First-principles data

K4PbO4 (P-1), at 300 K | DFT-r2SCAN | a-axis κ_ph within one 100 nm crystallite: 1.1 W/mK | κ_L ∥ b (within one 100 nm grain): 0.99 W/mK | lattice thermal conductivity along the c axis within a single 100 nm grain: 0.92 W/mK
CuCo3Sn2S8 (Imm2), at 300 K | DFT-r2SCAN (remark: metallic, and in good metals electrons carry most of the heat; the lattice part leaves out scattering by electrons, so may be too high) | a-axis κ_ph within one 100 nm crystallite: 3.4 W/mK | κ_L ∥ b (within one 100 nm grain): 3.5 W/mK | lattice thermal conductivity along the c axis within a single 100 nm grain: 3.0 W/mK
ZrAsO4 (Cm, #8), at 600 kelvin | DFT-r2SCAN | a-axis κ_ph within one 100 nm crystallite: 2.1 W/mK | κ_L ∥ b (within one 100 nm grain): 2.7 W/mK | lattice thermal conductivity along the c axis within a single 100 nm grain: 1.4 W/mK
Ca3BaSe4 (P4/mmm, #123), at 300 kelvin | r²SCAN+rVV10 | a-axis κ_ph within one 100 nm crystallite: 3.2 W/mK | κ_L ∥ b (within one 100 nm grain): 3.2 W/mK | lattice thermal conductivity along the c axis within a single 100 nm grain: 1.3 W/mK